DFT results

According to Boltzmann equation in r²SCAN, with Ba's mass set to 87.6, barium aluminum niobate [Fm-3m] (temperature: 300, mass of: Ba, mass: 87.6) has a wave-like tunneling fraction of the lattice thermal conductivity at room temperature from the Boltzmann transport equation in r2SCAN with the mass of one element altered of 5.88 %, a relative weight of four-phonon processes in the scattering of heat-conducting phonons at room temperature after changing the mass of one atomic species (r2SCAN Boltzmann transport) of 4.7 %, a phonon mean free path at 50% cumulative lattice thermal conductivity at room temperature (BTE, r2SCAN, one element's mass changed) of 34.0 nm, a κph,a (300 K, r2SCAN BTE, modified mass for one atomic species) of 9.00 W m⁻¹ K⁻¹, a κl,b (300 K, BTE, r2SCAN, mass substitution on one element) of 9.00 W m⁻¹ K⁻¹ and a c-axis lattice thermal conductivity at room temperature from the Boltzmann transport equation in r2SCAN with the atomic mass of one element altered of 9.00 W m⁻¹ K⁻¹.
At the Boltzmann equation in r²SCAN, with O's mass set to 300 level, AuAsO4 [C2/c] (temperature: 300, mass of: O, mass: 300.0) shows a wave-like tunneling fraction of the lattice thermal conductivity at room temperature from the Boltzmann transport equation in r2SCAN with the mass of one element altered of 4.91 %, a relative weight of four-phonon processes in the scattering of heat-conducting phonons at room temperature after changing the mass of one atomic species (r2SCAN Boltzmann transport) of 22.6 %, a phonon mean free path at 50% cumulative lattice thermal conductivity at room temperature (BTE, r2SCAN, one element's mass changed) of 14.7 nm, a κph,a (300 K, r2SCAN BTE, modified mass for one atomic species) of 2.89 W m⁻¹ K⁻¹, a κl,b (300 K, BTE, r2SCAN, mass substitution on one element) of 1.27 W m⁻¹ K⁻¹ and a c-axis lattice thermal conductivity at room temperature from the Boltzmann transport equation in r2SCAN with the atomic mass of one element altered of 2.90 W m⁻¹ K⁻¹.